Cs4Bi2O5 (Cm) / optB88-vdW / conventional cell volume 617.2 Å³ / number of formula units Z 2
ordered Ga0.5Al0.125In0.375Sb (R3m) / MACE-MPA-0 (machine-learned potential) / cell volume V (hexagonal axes) 1544 Å³ / number of atoms in the cell 48
NaSr2SiI (P4mm) / PET-MAD-S 1.6 (machine-learned potential) / volume of the conventional unit cell (Z = 1) 210.5 Å³
Rb2AgBiF6 (Fm-3m) / PBEsol / cell volume V 786.1 Å³ / number of formula units Z 4
sodium tungstate (Na2WO4) (C2/c) / r²SCAN / unit cell volume 399.0 Å³ / number of atoms in the cell 28
Ca3MnV4(PO4)8 (C2/m) / r2SCAN+U / volume of the conventional unit cell 1130 Å³ / number of atoms in the cell 96
C14H24Pb2 (C2/m) / HSE06+D3 / volume of the conventional unit cell (Z = 2) 890.6 Å³
La3SiN (Cmcm) / PBEsol / volume of the conventional unit cell 472.9 Å³ / number of formula units Z 4 / volume per atom 23.65 Å³
MnFe4Al3 (P4/mmm) / PBEsol / volume of the unit cell (8 atoms) 89.60 Å³ / volume per atom 11.20 Å³
ZrRu2Ge (Fm-3m) / PBEsol / unit cell volume (16 atoms) 239.6 Å³ / volume per atom 14.97 Å³
ordered K0.5Li1.5O (Pn-3m) / LDA / cell volume (12 atoms) 148.7 Å³
BaV3O8 (P2_1/m) / r2SCAN+U / volume of the conventional unit cell 323.5 Å³ / number of formula units Z 2
Mg15Eu6Cd8C (Fm-3m) / PBE+U / cell volume (120 atoms) 3074 Å³
Pd5Au (P4/mmm) / LDA / cell volume V 87.47 Å³ / number of atoms in the cell 6
CaHf7S12 (Cmcm) / r²SCAN / conventional cell volume 1705 Å³ / number of atoms in the cell 80
PICl6 (P-42_1m) / HSE06+D3 / unit cell volume (16 atoms) 527.9 Å³